Computed values

a learned potential, harmonic, at constant volume, on a structure that the potential relaxed and DFT didn't run on LaCO (space group #12) finished: lattice specific heat C_v at 298 K (harmonic phonons, ML potential) = 61.2 J/(mol K)
PET-MAD, harmonic, at constant volume, on a structure that the potential relaxed and DFT didn't run on Sr3BiO5 (space group P1) finished: lattice specific heat C_v at 298 K (harmonic phonons, ML potential) = 192.6 J/(mol K)
a learned potential, harmonic, at constant volume, without any electrons' part, on a structure that the potential relaxed and DFT didn't run on Ti3Os2Zn (space group P4/mmm), element: Ti finished: lattice specific heat C_v at 298 K (harmonic phonons, ML potential) = 136.8 J/(mol K)
PET-MAD, harmonic, at constant volume, on a structure that the potential relaxed and DFT didn't run on La2Zn2S5 (space group #62) finished: lattice specific heat C_v at 298 K (harmonic phonons, ML potential) = 208.8 J/(mol K)
a learned potential, harmonic, at constant volume, without any electrons' part, on a structure that the potential relaxed and DFT didn't run on Ta18WGe11 (space group #5), element: W finished: lattice specific heat C_v at 298 K (harmonic phonons, ML potential) = 705 J/(mol K)
PET-MAD, harmonic, at constant volume, on a structure that the potential relaxed and DFT didn't run on AuGeSe3 (space group #6) finished: lattice specific heat C_v at 298 K (harmonic phonons, ML potential) = 118.0 J/(mol K)
a learned potential, harmonic, at constant volume, on a structure that the potential relaxed and DFT didn't run on Sc3Re2GeSi3 (space group #62), element: Ge finished: lattice specific heat C_v at 298 K (harmonic phonons, ML potential) = 198.0 J/(mol K)
PET-MAD, harmonic, at constant volume, on a structure that the potential relaxed and DFT didn't run on Bi2CuInO6 (space group #2) finished: lattice specific heat C_v at 298 K (harmonic phonons, ML potential) = 207 J/(mol K)
a learned potential, harmonic, at constant volume, without any electrons' part, on a structure that the potential relaxed and DFT didn't run on CsInZr6F26 (space group P3m1) finished: lattice specific heat C_v at 298 K (harmonic phonons, ML potential) = 700 J/(mol K)
a learned potential, harmonic, at constant volume, without any electrons' part, on a structure that the potential relaxed and DFT didn't run on KNa4LiAl2F12 (space group R3) finished: lattice specific heat C_v at 298 K (harmonic phonons, ML potential) = 412 J/(mol K)
PET-OMat, harmonic, at constant volume, on a structure that the potential relaxed and DFT didn't run on TiPtCu2 (space group P21/m) finished: lattice specific heat C_v at 298 K (harmonic phonons, ML potential) = 94.4 J/(mol K)
a learned potential, harmonic, at constant volume, on a structure that the potential relaxed and DFT didn't run on HfTi3 (space group #191) finished: lattice specific heat C_v at 298 K (harmonic phonons, ML potential) = 93.6 J/(mol K)
PET-MAD, harmonic, at constant volume, on a structure that the potential relaxed and DFT didn't run on Sr2Mg3O5 (space group #12) finished: lattice specific heat C_v at 298 K (harmonic phonons, ML potential) = 199 J/(mol K)
a learned potential, harmonic, at constant volume, without any electrons' part, on a structure that the potential relaxed and DFT didn't run on Sr4HgSi (space group #11) finished: lattice specific heat C_v at 298 K (harmonic phonons, ML potential) = 146.4 J/(mol K)
a learned potential, harmonic, at constant volume, without any electrons' part, on a structure that the potential relaxed and DFT didn't run on CuAlZrSiN4 (space group Pc) finished: lattice specific heat C_v at 298 K (harmonic phonons, ML potential) = 132.8 J/(mol K)
a learned potential, harmonic, at constant volume, without any electrons' part, on a structure that the potential relaxed and DFT didn't run on LaCdAl (space group C2/m) finished: lattice specific heat C_v at 298 K (harmonic phonons, ML potential) = 71.4 J/(mol K)
PET-OMat, harmonic, at constant volume, on a structure that the potential relaxed and DFT didn't run on NiCoMoS4 (space group #122) finished: lattice specific heat C_v at 298 K (harmonic phonons, ML potential) = 151.9 J/(mol K)
a learned potential, harmonic, at constant volume, without any electrons' part, on a structure that the potential relaxed and DFT didn't run on Al2CS (space group #166) finished: lattice specific heat C_v at 298 K (harmonic phonons, ML potential) = 71.6 J/(mol K)
PET-MAD, harmonic, at constant volume, on a structure that the potential relaxed and DFT didn't run on Ag2Be2SnS5 (space group #7) finished: lattice specific heat C_v at 298 K (harmonic phonons, ML potential) = 215 J/(mol K)
PET-OMat, harmonic, at constant volume, on a structure that the potential relaxed and DFT didn't run on PdNbO4 (space group #14) finished: lattice specific heat C_v at 298 K (harmonic phonons, ML potential) = 115.8 J/(mol K)
PET-MAD, harmonic, at constant volume, on a structure that the potential relaxed and DFT didn't run on HfZr2N4 (space group #62) finished: lattice specific heat C_v at 298 K (harmonic phonons, ML potential) = 130.9 J/(mol K)
PET-MAD, harmonic, at constant volume, on a structure that the potential relaxed and DFT didn't run on Si2Bi2Se (space group P2/m) finished: lattice specific heat C_v at 298 K (harmonic phonons, ML potential) = 113.5 J/(mol K)
a learned potential, harmonic, at constant volume, on a structure that the potential relaxed and DFT didn't run on Nb2O3F3 (space group R-3m) finished: lattice specific heat C_v at 298 K (harmonic phonons, ML potential) = 160.0 J/(mol K)
PET-MAD, harmonic, at constant volume, on a structure that the potential relaxed and DFT didn't run on Al4GeC2 (space group #227) finished: lattice specific heat C_v at 298 K (harmonic phonons, ML potential) = 132.3 J/(mol K)